Calculated properties

DFT (r2SCAN) predicts that C1 Ni1 Sr1 in I4/mmm, no. 139 has a cell volume of 226.8 Å³, a number of atoms in the cell of 12 and a volume per atom of 18.90 Å³.
DFT-PBEsol predicts that Na2 Nb1 O6 Ta1 in Fm-3m, no. 225 has a cell volume of 491.5 Å³ and a number of formula units Z of 4.